First-principles data

Compound; Symmetry; Functional; Conduction-band effective mass along the lightest axis [m_e]; Largest principal electron effective mass [m_e]; Electron effective mass mn* (density of states) [m_e]; Conduction band effective density of states Nc at 300 K [cm⁻³]; Hole eff. mass [m_e]; Hole effective mass along the lightest direction [m_e]
AgCuIn2Se4 (silver copper indium selenide); I-42m; HSE06+SOC; 0.085; 0.087; 0.078; 5.5e+17; 0.74; 0.69